Calculated properties

Task: estimate the EAM (force field) result for gamma-AlTi.
Answer: volume per atom 16.7 Å³ per atom

Task: estimate the r²SCAN result for PtPr in Cmcm.
Answer: crystal density 11.35 g/cm3, energy above the convex hull of competing phases -89 meV atom⁻¹ and density of states at the Fermi level 0.67 per eV per atom